Calculated properties

| Compound | Space group | Method | Result |
|---|---|---|---|
| Ag5Ga4 | Immm | r²SCAN | average QTAIM atomic volume of Ag 17.8 Å^3; average QTAIM atomic volume of Ga 16.1 Å^3 |
| chalcopyrite MgSiN2 | I-42d | r²SCAN | average QTAIM atomic volume of Mg 5.2 Å^3; average QTAIM atomic volume of Si 3.2 Å^3; average QTAIM atomic volume of N 16.9 Å^3 |
| ScHf3Ni12 | P4/mmm | r²SCAN | average QTAIM atomic volume of Sc 9.3 Å^3; average QTAIM atomic volume of Hf 11.9 Å^3; average QTAIM atomic volume of Ni 12.9 Å^3 |
| La3Ga | Pm-3m | r²SCAN | average QTAIM atomic volume of La 28.5 Å^3; average QTAIM atomic volume of Ga 34.5 Å^3 |
| Tutton salt Rb2Ni(SeO4)2·6H2O | - | r2SCAN+U | average QTAIM atomic volume of Rb 27.3 Å^3; average QTAIM atomic volume of Ni 9.0 Å^3; average QTAIM atomic volume of H 1.7 Å^3; average QTAIM atomic volume of Se 8.7 Å^3; average QTAIM atomic volume of O 17.9 Å^3 |
| C16H10F2O3 | P-1 | r2SCAN+rVV10 | average QTAIM atomic volume of C 9.4 Å^3; average QTAIM atomic volume of H 6.1 Å^3; average QTAIM atomic volume of O 14.9 Å^3; average QTAIM atomic volume of F 15.2 Å^3 |
| buetschliite-type K2Mn(SeO3)2 | - | r2SCAN+U | average QTAIM atomic volume of K 18.6 Å^3; average QTAIM atomic volume of Mn 10.2 Å^3; average QTAIM atomic volume of Se 14.5 Å^3; average QTAIM atomic volume of O 15.6 Å^3 |
| Ca12Rh5 | I4/m | r²SCAN | average QTAIM atomic volume of Ca 16.8 Å^3; average QTAIM atomic volume of Rh 49.3 Å^3 |
| BaScSe2 | R-3m | r2SCAN+rVV10 | average QTAIM atomic volume of Ba 27.2 Å^3; average QTAIM atomic volume of Sc 11.9 Å^3; average QTAIM atomic volume of Se 33.2 Å^3 |
| Cs2MgH4 | I4/mmm | r²SCAN | average QTAIM atomic volume of Cs 37.0 Å^3; average QTAIM atomic volume of Mg 6.5 Å^3; average QTAIM atomic volume of H 14.1 Å^3 |
| Ni14PtAu | Amm2 | r²SCAN | average QTAIM atomic volume of Ni 10.8 Å^3; average QTAIM atomic volume of Pt 16.0 Å^3; average QTAIM atomic volume of Au 15.8 Å^3 |
| Sc2NbZn | P4/mmm | r²SCAN | average QTAIM atomic volume of Sc 12.4 Å^3; average QTAIM atomic volume of Nb 29.3 Å^3; average QTAIM atomic volume of Zn 23.9 Å^3 |
| Li6TlIrO6 | R-3m | r²SCAN | average QTAIM atomic volume of Li 2.8 Å^3; average QTAIM atomic volume of Tl 24.2 Å^3; average QTAIM atomic volume of Ir 11.6 Å^3; average QTAIM atomic volume of O 14.4 Å^3 |
| LaRh2IrB | P4/mmm | r²SCAN | average QTAIM atomic volume of La 17.8 Å^3; average QTAIM atomic volume of Rh 16.9 Å^3; average QTAIM atomic volume of Ir 19.4 Å^3; average QTAIM atomic volume of B 6.8 Å^3 |
| RbNa2NbO4 | I-42m | r²SCAN | average QTAIM atomic volume of Rb 25.1 Å^3; average QTAIM atomic volume of Na 9.3 Å^3; average QTAIM atomic volume of Nb 11.8 Å^3; average QTAIM atomic volume of O 19.6 Å^3 |
| C2H9MnNO7P2 | Cc | r2SCAN+U+rVV10 | average QTAIM atomic volume of N 9.8 Å^3; average QTAIM atomic volume of H 3.4 Å^3; average QTAIM atomic volume of Mn 10.2 Å^3; average QTAIM atomic volume of C 9.6 Å^3; average QTAIM atomic volume of P 3.4 Å^3; average QTAIM atomic volume of O 16.0 Å^3 |
| BaCaSn4 | F-43m | r²SCAN | average QTAIM atomic volume of Ba 29.2 Å^3; average QTAIM atomic volume of Ca 18.1 Å^3; average QTAIM atomic volume of Sn 34.1 Å^3 |
| Sn2Bi | Fmmm | r2SCAN+rVV10 | average QTAIM atomic volume of Sn 27.9 Å^3; average QTAIM atomic volume of Bi 32.6 Å^3 |
| Ba3LaRhO6 | R-3c | r²SCAN | average QTAIM atomic volume of Ba 23.2 Å^3; average QTAIM atomic volume of La 19.1 Å^3; average QTAIM atomic volume of Rh 12.0 Å^3; average QTAIM atomic volume of O 14.0 Å^3 |
| Tl2PbCl8 | C2/m | r2SCAN+rVV10 | average QTAIM atomic volume of Tl 20.5 Å^3; average QTAIM atomic volume of Pb 24.5 Å^3; average QTAIM atomic volume of Cl 30.2 Å^3 |
| Ca2Zn4GaAl3 | P-4m2 | r²SCAN | average QTAIM atomic volume of Ca 14.4 Å^3; average QTAIM atomic volume of Zn 23.4 Å^3; average QTAIM atomic volume of Ga 21.3 Å^3; average QTAIM atomic volume of Al 15.8 Å^3 |
| Ti2FePt2CuAl2 | P-4m2 | r²SCAN | average QTAIM atomic volume of Ti 9.3 Å^3; average QTAIM atomic volume of Fe 14.7 Å^3; average QTAIM atomic volume of Pt 25.9 Å^3; average QTAIM atomic volume of Cu 14.6 Å^3; average QTAIM atomic volume of Al 6.7 Å^3 |
| Ti5Rh4Pd | Pmmm | r²SCAN | average QTAIM atomic volume of Ti 9.9 Å^3; average QTAIM atomic volume of Rh 19.8 Å^3; average QTAIM atomic volume of Pd 20.6 Å^3 |
| Ni4PdIn | F-43m | r²SCAN | average QTAIM atomic volume of Ni 11.3 Å^3; average QTAIM atomic volume of Pd 16.2 Å^3; average QTAIM atomic volume of In 14.5 Å^3 |
| Pt2In2O7 | Fd-3m | r²SCAN | average QTAIM atomic volume of Pt 12.7 Å^3; average QTAIM atomic volume of In 11.7 Å^3; average QTAIM atomic volume of O 10.8 Å^3 |
| Na3Fe(PO4)2 | C2/c | r2SCAN+U | average QTAIM atomic volume of Na 8.3 Å^3; average QTAIM atomic volume of Fe 7.6 Å^3; average QTAIM atomic volume of P 2.8 Å^3; average QTAIM atomic volume of O 15.0 Å^3 |
| Y3Te2S | P-3m1 | r2SCAN+rVV10 | average QTAIM atomic volume of Y 16.7 Å^3; average QTAIM atomic volume of Te 39.3 Å^3; average QTAIM atomic volume of S 28.0 Å^3 |
| EuRhSi3 | I4mm | r²SCAN | average QTAIM atomic volume of Eu 17.8 Å^3; average QTAIM atomic volume of Rh 21.3 Å^3; average QTAIM atomic volume of Si 16.0 Å^3 |
| K3La2DyTe6 | C2/m | r2SCAN+rVV10 | average QTAIM atomic volume of K 22.5 Å^3; average QTAIM atomic volume of La 23.7 Å^3; average QTAIM atomic volume of Dy 18.3 Å^3; average QTAIM atomic volume of Te 52.2 Å^3 |
| Ca6N3H2 | C2/m | r²SCAN | average QTAIM atomic volume of Ca 14.8 Å^3; average QTAIM atomic volume of N 20.8 Å^3; average QTAIM atomic volume of H 16.5 Å^3 |
| Eu2GeMoO8 | I-4 | r²SCAN | average QTAIM atomic volume of Eu 14.3 Å^3; average QTAIM atomic volume of Ge 7.3 Å^3; average QTAIM atomic volume of Mo 9.4 Å^3; average QTAIM atomic volume of O 13.0 Å^3 |
| La5Zn2Sb | I4/mcm | r²SCAN | average QTAIM atomic volume of La 28.7 Å^3; average QTAIM atomic volume of Zn 30.2 Å^3; average QTAIM atomic volume of Sb 42.6 Å^3 |